{"compound": "linnaeite (Co3S4)", "method": "r²SCANh", "remark": "in its own antiferromagnetic order", "magnetic moment [μB/formula unit]": 0.00}
{"compound": "TlRuO3", "space_group": "P-31m", "method": "r²SCAN", "net magnetic moment [μB/formula unit]": 0.00}
{"compound": "FeSi-type MnSi", "method": "PBE+D2", "net magnetic moment [μB per formula unit]": 0.97}
{"compound": "triclinic Al2Ti3O5", "space_group": "P-1, triclinic", "method": "r²SCAN+U", "remark": "the magnetic order is undecided", "magnetic moment [μB/formula unit]": 1.18}
{"compound": "tetragonal FePt6Ag", "space_group": "P4/mmm, tetragonal", "method": "rSCAN", "total magnetic moment per formula unit [Bohr magnetons]": 5.05}
{"compound": "rhombohedral PdRuF6", "space_group": "R-3, rhombohedral", "method": "PBEsol+SOC", "remark": "doubtful: a missing or small moment may come from starting with too little spin, or none; other calculations of this phase find no net moment", "net moment per formula unit [μB]": 1.53}
{"compound": "Y2Mn2Ga2C", "space_group": "C2/m", "method": "PBEsol", "remark": "other calculations of this phase find no net moment", "total magnetic moment per formula unit [Bohr magnetons]": 0.99}
{"compound": "Cr3AgO8", "space_group": "C2/m", "method": "HSE06", "remark": "other calculations of this phase find no net moment", "net magnetic moment [μB per formula unit]": 3.0}
{"compound": "monoclinic Na8PdBi7Sb2", "space_group": "Pm, monoclinic", "method": "r²SCAN+rVV10", "total spin moment [μB/formula unit]": 0.00}
{"compound": "Ni2HfGa", "space_group": "Fm-3m", "method": "r²SCAN", "net magnetic moment [μB per formula unit]": 0.00}
{"compound": "monoclinic MnTi23O48", "space_group": "Cm, monoclinic", "method": "r²SCAN+U", "remark": "the magnetic order is undecided", "total spin moment per formula unit [μB]": 3.00}
{"compound": "hexagonal KGaSi", "space_group": "P6_3/mmc, hexagonal", "method": "r²SCAN+rVV10", "magnetic moment [μB/formula unit]": 0.00}
{"compound": "BeRh2O4", "space_group": "Pnma", "method": "r²SCAN+U", "magnetic moment per formula unit [μB]": 0.00}
{"compound": "TaGa", "space_group": "P4/mmm", "method": "r²SCAN+rVV10", "net magnetic moment [μB/formula unit]": 0.00}
{"compound": "Ir5Al3", "space_group": "P4/mmm", "method": "r²SCAN", "net magnetic moment [μB/formula unit]": 0.00}
{"compound": "monoclinic Cs2NaVO4", "space_group": "P2_1/m, monoclinic", "method": "r²SCAN", "total spin moment [μB per formula unit]": 0.00}
{"compound": "cubic Laves phase GdNi2", "method": "PBEsol", "magnetic moment [μB per formula unit]": 0.00}
{"compound": "cubic SrCaSi", "space_group": "F-43m, cubic", "method": "r²SCAN+rVV10", "magnetic moment per formula unit [μB]": 0.00}
{"compound": "rhombohedral RbNa2Au3Bi2", "space_group": "R-3m, rhombohedral", "method": "r²SCAN+rVV10", "net magnetic moment [μB per formula unit]": 0.00}
{"compound": "tetragonal MgZrF6", "space_group": "P4_2/mcm, tetragonal", "method": "r²SCAN", "net moment per formula unit [μB]": 0.00}
{"compound": "orthorhombic NaMgBi", "space_group": "Pbca, orthorhombic", "method": "r²SCAN", "magnetic moment per formula unit [μB]": 0.00}
{"compound": "monoclinic Tl2CdZnF6", "space_group": "P2/c, monoclinic", "method": "r²SCAN+rVV10", "magnetic moment per formula unit [μB]": 0.00}
{"compound": "trigonal LiZnNiF6", "space_group": "P-31c, trigonal", "method": "r²SCAN", "total moment μ_tot [μB per formula unit]": 0.00}
{"compound": "hexagonal CsTlSe", "space_group": "P6_3mc, hexagonal", "method": "r²SCAN", "net magnetic moment [μB/formula unit]": 0.00}
{"compound": "rhombohedral Rh3RuO6", "space_group": "R3, rhombohedral", "method": "r²SCAN", "total magnetic moment per formula unit [Bohr magnetons]": 0.00}
{"compound": "orthorhombic KNaCu2O4", "space_group": "Cmcm, orthorhombic", "method": "r²SCAN+rVV10", "total moment μ_tot [μB per formula unit]": 0.00}
{"compound": "tetragonal MnNbO4", "space_group": "I-4m2, tetragonal", "method": "PBEsol", "magnetic moment per formula unit [μB]": 3.93}
{"compound": "monoclinic Na2OsO5", "space_group": "P2_1/c, monoclinic", "method": "r²SCAN", "total magnetic moment per formula unit [μB]": 0.00}
{"compound": "rock salt TiN", "method": "r²SCAN", "magnetic moment per formula unit [μB]": 0.00}
{"compound": "rhombohedral Na2RuBr6", "space_group": "R-3, rhombohedral", "method": "rVV10", "remark": "another spin order may be lower", "magnetic moment [μB/formula unit]": 2.00}
{"compound": "chalcopyrite LiAlTe2", "method": "optB86b-vdW", "net magnetic moment [μB per formula unit]": 0.00}
{"compound": "orthorhombic Ni3Fe", "space_group": "Pmmn, orthorhombic", "method": "r²SCAN", "magnetic moment [μB per formula unit]": 4.99}